Computed values

Task: estimate the hybrid DFT (HSE06) result for orthorhombic Y2Mn2FeCoGe4 (space group No. 21).
Answer: unit-cell volume (20 atoms) 356.7 Å³

Task: estimate the BEEF-vdW result for monoclinic Ir2RhAl4 (space group No. 10).
Answer: unit cell volume 212.0 Å³ and number of formula units Z 2

Task: estimate the DFT (r2SCAN) result for monoclinic FrRbSe2S2 (space group No. 12) (remark: doubtful: it relaxed to a cell whose proportions differ from the given one's by over 8%).
Answer: conventional cell volume 404.3 Å³ and number of atoms in the cell 12

Q: What does r2SCAN+rVV10 give for cubic K2AgPdCl6 (space group No. 225)?
A: The volume of the conventional unit cell (Z = 4) is 982.4 Å³ and the volume per atom is 24.56 Å³.

Task: estimate the PET-OMATPES (a learned potential that was trained on r2SCAN), at its own relaxed structure and not DFT's result for cubic Laves phase ScNi2.
Answer: conventional cell volume 322.1 Å³ and number of atoms in the cell 24

Q: What does DFT (r2SCAN) give for tetragonal YMnH8 (space group No. 119)?
A: The cell volume V is 135.0 Å³ and the number of atoms in the cell is 20.

Task: estimate the PBEsol+D3(BJ) result for cubic Ba2ZnSeO6 (space group No. 225).
Answer: conventional cell volume (40 atoms) 492.6 Å³

Task: estimate the DFT (r2SCAN) result for orthorhombic Mn2Ge (space group No. 62).
Answer: volume of the conventional unit cell 179.8 Å³ and number of atoms in the cell 12

Task: estimate the hybrid DFT (HSE06) result for Zn3Be2S5 (space group I-4m2).
Answer: unit cell volume 351.8 Å³, number of atoms in the cell 20 and volume per atom 17.59 Å³

Q: What does rSCAN give for CsRbHfBr4I2 (space group Cm)?
A: The conventional cell volume (Z = 2) is 701.6 Å³.

Q: What does r2SCAN+U give for triclinic RbMnO2 (space group No. 2)?
A: The unit cell volume (Z = 6) is 412.8 Å³.

Task: estimate the DFT (PBEsol) result for BaPtZn3 (space group I4mm).
Answer: unit cell volume (Z = 2) 206.1 Å³

Q: What does rev-vdW-DF2 give for orthorhombic Cr4OS3Br4 (space group No. 25)?
A: The cell volume (12 atoms) is 253.8 Å³ and the volume per atom is 21.15 Å³.

Task: estimate the DFT (LDA) result for LiSrBi (space group P4/nmm).
Answer: unit cell volume (6 atoms) 164.3 Å³

Q: What does DFT (LDA) give for α-molybdenum diboride (space group No. 191)?
A: The volume of the conventional unit cell is 25.39 Å³ and the number of atoms in the cell is 3.

Q: What does DFT (LDA) give for orthorhombic Hg2GeSe4 (space group No. 40)?
A: The conventional cell volume is 727.3 Å³ and the number of atoms in the cell is 28.

Task: estimate the DFT (r2SCAN) result for monoclinic Sr8Ga2Sn (space group No. 12).
Answer: cell volume V 861.5 Å³ and number of atoms in the cell 22

Q: What does DFT (PBEsol) give for rhombohedral VTa2NbC4 (space group No. 166)?
A: The cell volume V (hexagonal axes) is 250.7 Å³ and the number of atoms in the cell is 24.

Q: What does DFT (r2SCAN) give for calcium dicarbide-III?
A: The volume of the unit cell (12 atoms) is 193.8 Å³.

Q: What does MACE-MPA-0 (a learned potential that was trained on PBE), at its own relaxed structure and not DFT's give for C15 LuRh2 (space group No. 227)?
A: The unit cell volume is 422.9 Å³ and the number of atoms in the cell is 24.

Q: What does PBE+U give for MnFeV2O6 (space group R3)?
A: The unit cell volume (hexagonal axes, Z = 3) is 323.1 Å³.

Task: estimate the DFT (r2SCAN) result for monoclinic Zr2CrMn2Fe (space group No. 12) (remark: doubtful).
Answer: unit cell volume (12 atoms) 191.0 Å³

Task: estimate the DFT (PBEsol) result for trigonal RuMoN2 (space group No. 164).
Answer: cell volume V (Z = 1) 38.61 Å³

Task: estimate the PET-OMat-S (machine-learned potential) result for tetragonal La4PTe3 (space group No. 139).
Answer: unit cell volume (16 atoms) 521.1 Å³